Calculated properties

## V4GaPb (P4/mmm)
DFT (PBEsol) results
volume of the unit cell (Z = 1): 89.65 Å³

## Sr2TeI2 (P-3m1)
r2SCAN+rVV10 results
volume of the unit cell: 210.8 Å³
number of atoms in the cell: 5

## Ca3Hg2AsP3 (Cm)
HSE06 hybrid DFT results
volume of the unit cell (Z = 2): 410.3 Å³

## Tl2SrPbI6 (C2/m)
PET-MAD-S 1.6 (machine-learned potential) results
volume of the unit cell: 859.5 Å³
number of atoms in the cell: 20
volume per atom: 42.97 Å³